Mg₂OS (#59), (001) slab, MgS termination above O
functional: r²SCAN
calculated gap at face: 3.40 eV

terbium iridium germanide Tb₃Ir₂Ge₃ (#63)
functional: r²SCAN
interband ε2 (3 eV): 13
interband ε2 (5 eV): 9.2

Ni6InSb (Pmm2)
functional: r²SCAN
unscreened plasma energy of free electrons: 4.17 eV
least unscreened plasma energy over polarisations: 3.62 eV
lowest plasmon: 14.74 eV
plasmonic quality −ε1/ε2 at 633 nm: 0.41
sunlight absorbed by an opaque piece: 39 %
daylight through a 10 nm film: 32 %

CuYOSe (#129), (001) slab, half a plane of Cu termination above Se
functional: r²SCAN
outer atoms move out from slab middle (Cu): -0.91 Å

perovskite ScGdO₃, at 600 K
functional: r²SCAN
frequency below which heat is carried (50%): 56 cm-1
frequency below which heat is carried (90%): 294 cm-1

sulvanite Cu3NbTe4 (P-43m), (111) surface
functional: r²SCAN+rVV10
remark: may be polar
surface energy: 0.72 J/m2

Fm-3m ThSe(100) on Fm-3m PbSe(100)
functional: r²SCAN+rVV10
shortest distance across: 3.03 Å
interface dipole: -0.687 eV

CaPdPb intermetallic (#62)
functional: r²SCAN
wavelength (dip in reflectance): 600 nm
reflectance (dip in reflectance): 44 %

Mn3CrS6 (R-3), at 300 K
functional: r²SCAN
frequency below which heat is carried in 100 nm grains (50%): 69 cm-1
frequency below which heat is carried in 100 nm grains (90%): 192 cm-1

4H-SiC, diffusion of interstitial lanthanum, triply positive
functional: r²SCAN
remark: this method missed its lab check
migration barrier (within the (0 0 1) plane): 2.70 eV

NpAsP (P4/nmm)
functional: r²SCAN
magnetic moment: 0.00 μB/atom

HfNb₂ intermetallic (#187)
functional: SCAN
volume: 19.1 Å³/atom